Computed values

crystal & space group & theory & harmonic heat capacity at 298 K by a learned potential [J/(mol K)] \\
\hline
Ir4 Si10 Y5 & P4/mbm & a learned potential, harmonic, at constant volume, without any electrons' part, on a structure that the potential relaxed and DFT didn't & 424 \\
Ge2 S6 Te1 & C2 & PET-MAD, harmonic, at constant volume, on a structure that the potential relaxed and DFT didn't & 200.7 \\